GGA-PBEsol gives KRbTl2O2 (#8) a minimum optical phonon frequency ω_min at the Γ point (imaginary modes negative) of 49.61 cm^-1, an average ε_∞ of 5.111 and a n_∞ (orientational average) of 2.261.

r²SCAN predicts that Zr4N5 (#87) has a bulk modulus B of 211 GPa.

HSE predicts that K2TeS2 (#36) (same cell size and shape as Rb2TeS2) (remark: without LO-TO splitting) has an ω_max(Γ) of 355 cm^-1.

r²SCAN predicts that CuBe2BSe4 (I-42m) has a calculated electronic band gap of 2.5 eV.

r²SCAN gives Ta3B2 (#127) a formation enthalpy of -0.7 eV per atom.

r²SCAN gives InAl6P6As (#160) (same cell size and shape as GaAl6P6As) a minimum optical phonon frequency ω_min at the Γ point (imaginary modes negative) of 42.90 cm^-1.

r²SCAN+rVV10 gives amorphous Ti67Nb17Ga9Zr7 oxide (remark: a learned potential made the glass) a constant-volume specific heat (harmonic approximation, 500 K) of 0.716 J g⁻¹ K⁻¹ and a constant-volume specific heat (harmonic approximation, 600 K) of 0.743 J g⁻¹ K⁻¹.

HSE gives interstitial H in a-SiN1.333 (arithmetic mean over sites) (remark: this method failed its lab check in oxides; a learned potential made the glass) a (+1/-1) defect level above the top of the valence band of 2.35 eV and a (+1/-1) defect level below the bottom of the conduction band of 1.86 eV.

r²SCAN gives WPd6Cu (P4/mmm) (remark: metallic, and in good metals electrons carry most of the heat) a K/G of 2.47, a longitudinal wave velocity of 5.01 km s⁻¹, a S-wave velocity V_S of 2.57 km s⁻¹, an average acoustic velocity of 2.88 km s⁻¹, a Debye temperature θ_D of 352 K and a κ_ph,min of 0.95 W m-1 K-1.

r²SCAN+rVV10 with HSE06 band edges predicts that an As monovacancy in K3BAs2 (#15) (growth conditions giving the lowest defect formation energy) (remark: further charges may be stable) has an energy of defect formation with the Fermi level at the gap centre of 2.10 eV.

r²SCAN predicts that Cs2BiWO4(PO4) (Ibca) has a max. phonon frequency of 1108 cm^-1, an average phonon wavenumber of 353 cm^-1, a Debye characteristic temperature from the first moment of the phonon spectrum of 678 K, a maximum phonon gap of 147 cm^-1, a zero-point vibrational energy of 65.7 meV atom⁻¹ and a heat capacity per unit mass at constant volume and 298 K of 0.301 J g⁻¹ K⁻¹.

r²SCAN+rVV10 gives CsKCdBr4 (#11) a formation enthalpy of -1.6 eV per atom.